| formula | space group | system | functional | remark | result |
|---|---|---|---|---|---|
| Gd3MgO | Pm-3m | - | r2SCAN | - | largest atomic moment 7.08 μB; magnetisation 0.00 T; size of the spin polarisation at Fermi level 0.00 %; lead of parallel spins over the best other order -16 meV per magnetic atom |
| LiBr·2H2O | P21/c | - | r2SCAN+rVV10 | - | field gradient Vzz (Li) -0.112 ×10²¹ V/m²; field gradient's asymmetry (Li) 0.70; quadrupole coupling size (Li) 0.109 MHz; highest NQR line (Li) 0.059 MHz; field gradient Vzz (Br) 1.71 ×10²¹ V/m²; field gradient's asymmetry (Br) 0.60 |
| orthorhombic Si2 Sn1 | Imma, no. 74 | - | PBEsol | - | density of states within about 0.2 eV of the Fermi level 0.143 states/eV per atom |
| orthorhombic Cu1 Hf2 La1 N4 | Cmcm, no. 63 | Cu-site Mg (Mg_{Cu}) | r2SCAN with HSE06 band edges | further charges may be stable | transition level above valence band (+1/0) 1.00 eV; transition level below conduction band (+1/0) 0.00 eV |
| triclinic Bi4 O11 V2 | P-1, no. 2 | Bi-site Pb (Pb_{Bi}), 2i Wyckoff site with reduced coordinates (0.26, 0.09, 0.35) | HSE06 | - | transition level above valence band (+1/-1) 1.14 eV; transition level below conduction band (+1/-1) 2.16 eV |
| tetragonal As4 Ca1 Cu6 | I4/mmm, no. 139 | - | r2SCAN | - | permittivity at 633 nm (ε1) -0.27; permittivity at 633 nm (ε2) 10 |
| amorphous titanium niobium silicon oxide (Ti0.51Nb0.39Si0.1O2.195) | - | - | r2SCAN+rVV10 | a learned potential made the glass | electronic dielectric constant 4.70; static dielectric constant 23.6 |
| A-La2O3 | - | Si-O pair (Si_{La}–O_{i}) | r2SCAN | - | binding energy (positive if they attract) (Si_La(+1) + O_i(+1) → Si_La–O_i(+2)) 0.26 eV; binding energy (positive if they attract) (Si_La(+1) + O_i(0) → Si_La–O_i(+1)) -0.17 eV; binding energy (positive if they attract) (Si_La(+1) + O_i(-2) → Si_La–O_i(-1)) 1.00 eV |